Computed values

Within r²SCAN, Ti2AuZn6 (space group Cmmm) is found to have a Ti-3d N(E_F) per eV per Ti atom of 1.47, an Au-5d N(E_F) per eV per Au atom of 0.073 and a Zn-3d N(E_F) per eV per Zn atom of 0.011.
Within r²SCAN, ZnGa7 (space group Fm-3m) is found to have a Zn-3d N(E_F) per eV per Zn atom of 0.011, a Ga-4s N(E_F) per eV per Ga atom of 0.12 and a Ga-4p N(E_F) per eV per Ga atom of 0.23.
Ba8Au3 (space group R-3) was studied in r²SCAN, where its Ba-5d N(E_F) per eV per Ba atom equals 1.12 and its Au-5d N(E_F) per eV per Au atom equals 0.036.
Within r²SCAN, FeNi7Pd2 (space group P2/m) is found to have a Fe-3d N(E_F) per eV per Fe atom of 0.33, a Ni-3d N(E_F) per eV per Ni atom of 1.02 and a Pd-4d N(E_F) per eV per Pd atom of 0.54.
Within r²SCAN, La2Au7Zn12 (space group P-3) is found to have a La-5d N(E_F) per eV per La atom of 1.09, a La-4f N(E_F) per eV per La atom of 0.13, an Au-5d N(E_F) per eV per Au atom of 0.063 and a Zn-3d N(E_F) per eV per Zn atom of 0.006.
Sr2Pd6Ge (space group P-3m1) was studied in r²SCAN, where its Sr-4d N(E_F) per eV per Sr atom equals 0.24, its Pd-4d N(E_F) per eV per Pd atom equals 0.13, its Ge-4s N(E_F) per eV per Ge atom equals 0.060 and its Ge-4p N(E_F) per eV per Ge atom equals 0.33.
Within r²SCAN, CaRhZn2Ga (space group Imm2) is found to have a Ca-3d N(E_F) per eV per Ca atom of 0.48, a Rh-4d N(E_F) per eV per Rh atom of 0.64, a Zn-3d N(E_F) per eV per Zn atom of 0.016, a Ga-4s N(E_F) per eV per Ga atom of 0.044 and a Ga-4p N(E_F) per eV per Ga atom of 0.60.
Ti5NbC4 (space group C2/m) was studied in r²SCAN, where its Ti-3d N(E_F) per eV per Ti atom equals 0.95, its Nb-4d N(E_F) per eV per Nb atom equals 0.30 and its C-2p N(E_F) per eV per C atom equals 0.093.
Within r²SCAN, Pd8Te (space group I4/mmm) is found to have a Pd-4d N(E_F) per eV per Pd atom of 0.98, a Te-5s N(E_F) per eV per Te atom of 0.13 and a Te-5p N(E_F) per eV per Te atom of 0.31.
Within r²SCAN, Zr2VPd4As4 (space group Pm) is found to have a Zr-4d N(E_F) per eV per Zr atom of 0.36, a V-3d N(E_F) per eV per V atom of 1.26, a Pd-4d N(E_F) per eV per Pd atom of 0.19, an As-4s N(E_F) per eV per As atom of 0.011 and an As-4p N(E_F) per eV per As atom of 0.17.
YScCu2Sn2 (space group P3m1) was studied in r²SCAN, where its Y-4d N(E_F) per eV per Y atom equals 0.25, its Sc-3d N(E_F) per eV per Sc atom equals 0.29, its Cu-3d N(E_F) per eV per Cu atom equals 0.040, its Sn-5s N(E_F) per eV per Sn atom equals 0.003 and its Sn-5p N(E_F) per eV per Sn atom equals 0.071.
BaAg3Ga (space group Imma) was studied in r²SCAN, where its Ba-5d N(E_F) per eV per Ba atom equals 0.58, its Ag-4d N(E_F) per eV per Ag atom equals 0.045, its Ga-4s N(E_F) per eV per Ga atom equals 0.057 and its Ga-4p N(E_F) per eV per Ga atom equals 0.58.
Within r²SCAN, RhPt3Zn4 (space group P4/mmm) is found to have a Rh-4d N(E_F) per eV per Rh atom of 0.20, a Pt-5d N(E_F) per eV per Pt atom of 0.16 and a Zn-3d N(E_F) per eV per Zn atom of 0.007.
CoMnSe4 (space group P2/m) was studied in r2SCAN+rVV10, where its Co-3d N(E_F) per eV per Co atom equals 0.60, its Mn-3d N(E_F) per eV per Mn atom equals 0.14 and its Se-4p N(E_F) per eV per Se atom equals 0.43.
La5Ga3 (space group I4/mcm) was studied in r²SCAN, where its La-5d N(E_F) per eV per La atom equals 0.85, its La-4f N(E_F) per eV per La atom equals 0.087, its Ga-4s N(E_F) per eV per Ga atom equals 0.019 and its Ga-4p N(E_F) per eV per Ga atom equals 0.47.
Within r²SCAN, TaIrSi (space group Pnma) is found to have a Ta-5d N(E_F) per eV per Ta atom of 0.28, an Ir-5d N(E_F) per eV per Ir atom of 0.17 and a Si-3p N(E_F) per eV per Si atom of 0.033.